We ran HSE12 on Ru$_7$Co intermetallic in Fm-3m, No. 225 and found that its cell volume is 410.1 Å³, its number of atoms in the cell is 32 and its volume per atom is 12.81 Å³.
When Zr$_2$MoAl$_3$ intermetallic in P4/mmm, No. 123 is calculated with DFT-r2SCAN, the conventional cell volume (6 atoms) is 107.0 Å³ and the volume per atom is 17.84 Å³.
We ran rVV10 on RuPtRhAl intermetallic in F-43m, No. 216 and found that its unit-cell volume is 238.4 Å³ and its number of formula units Z is 4.
We ran r2SCAN+D3(BJ) on 3R-MoSe2 in R3m and found that its unit cell volume (hexagonal axes, 9 atoms) is 184.1 Å³.
We ran DFT-r2SCAN on Ba5Si4O8Cl10 in P-3m1 and found that its unit cell volume (Z = 1) is 673.4 Å³.
We ran MACE-MPA-0 (machine-learned potential) on ZnCdHg$_2$S$_4$ (zinc cadmium mercury sulfide) in P-42m, No. 111 and found that its unit cell volume is 199.9 Å³ and its number of formula units Z is 1.
When Zn3CdHg4Te8 in Cm is calculated with DFT-PBEsol, the cell volume (32 atoms) is 1027 Å³.
We ran DFT-r2SCAN on EuFe2AsN in Cmcm and found that its conventional cell volume (20 atoms) is 297.4 Å³ and its volume per atom is 14.87 Å³.